DFT results

compound, symmetry, theory, result
NiAs-type IrSn, -, r2SCAN meta-GGA, cell volume V (Z = 2) 77.63 Å³; volume per atom 19.41 Å³
Zn₇AlOF₁₅, No. 25, r2SCAN+rVV10, volume of the unit cell (24 atoms) 266.9 Å³
WRu₃Si₂, No. 123, r2SCAN meta-GGA, cell volume V 78.50 Å³; number of formula units Z 1
KHgScTe₃, No. 160, r2SCAN+rVV10, "unit cell volume (hexagonal axes, Z = 3) 594.9 Å³"